{"compound": "Ba2PdCu3Ga4", "space_group": "P-4m2, #115", "method": "WC", "remark": "doubtful: it includes the strain energy of another functional's geometry", "formation energy from the elements [eV atom⁻¹]": -0.3}
{"compound": "SrLaVO4", "space_group": "Cc, #9", "method": "DFT-r2SCAN", "formation energy from the elements [eV atom⁻¹]": -3.2}
{"compound": "CaIn4BiSb", "space_group": "Cm", "method": "DFT-HSE06", "remark": "doubtful: it relaxed to a cell whose proportions differ from the given one's by over 8%", "formation energy from the elements [eV atom⁻¹]": -0.2}
{"compound": "BiMg2VO6", "space_group": "Pnma, #62", "method": "DFT-PBE", "formation energy from the elements [eV atom⁻¹]": -2.3}